DFT results

OsO4 [I-42m] / r²SCAN+rVV10 / first-order pressure coefficient of the electronic gap -90.6 meV/GPa / computed slope of E_g versus the natural logarithm of volume 1.44 eV / computed dE_g^dir/d ln V 1.62 eV / inverse volume compressibility 15.9 GPa